Simulation summary

formula, symmetry, case, method, result
VH2, Fm-3m, element: H, "a learned potential, harmonic, on a structure that the potential relaxed and DFT didn't", "lowest Γ-point optical phonon frequency from a machine-learned potential (negative if imaginary) 1189 cm-1; MLIP highest zone-center phonon frequency without the non-analytical correction 1419 cm-1; lowest phonon frequency at cell-doubling wavevectors from a machine-learning potential (negative if imaginary) 201 cm-1; largest imaginary phonon frequency from a machine-learning potential (given as negative, 0 if none) 0 cm-1; highest phonon frequency from a machine-learned interatomic potential 1445 cm-1; MLIP-predicted mean phonon wavenumber 965 cm-1"
rhombohedral PbNa₄CsSb, No. 160, -, "PET-MAD, harmonic (on a structure that the potential relaxed and DFT didn't)", lowest Γ-point optical phonon frequency from a machine-learned potential (negative if imaginary) 19 cm-1; MLIP highest zone-center phonon frequency without the non-analytical correction 173 cm-1; lowest phonon frequency at cell-doubling wavevectors from a machine-learning potential (negative if imaginary) -4 cm-1; highest phonon frequency from a machine-learned interatomic potential 182 cm-1
monoclinic ZrY₂O₅, No. 15, -, "a learned potential, harmonic, on a structure that the potential relaxed and DFT didn't", "lowest Γ-point optical phonon frequency from a machine-learned potential (negative if imaginary) 84 cm-1; MLIP highest zone-center phonon frequency without the non-analytical correction 751 cm-1; lowest phonon frequency at cell-doubling wavevectors from a machine-learning potential (negative if imaginary) -70 cm-1; largest imaginary phonon frequency from a machine-learning potential (given as negative, 0 if none) -70 cm-1; highest phonon frequency from a machine-learned interatomic potential 761 cm-1"
hexagonal Pd₉SrSb₂P₃, No. 194, element: Sr, "a learned potential, harmonic, on a structure that the potential relaxed and DFT didn't", "lowest Γ-point optical phonon frequency from a machine-learned potential (negative if imaginary) 28 cm-1; MLIP highest zone-center phonon frequency without the non-analytical correction 419 cm-1; lowest phonon frequency at cell-doubling wavevectors from a machine-learning potential (negative if imaginary) 27 cm-1; largest imaginary phonon frequency from a machine-learning potential (given as negative, 0 if none) 0 cm-1; highest phonon frequency from a machine-learned interatomic potential 420 cm-1; MLIP-predicted mean phonon wavenumber 158 cm-1"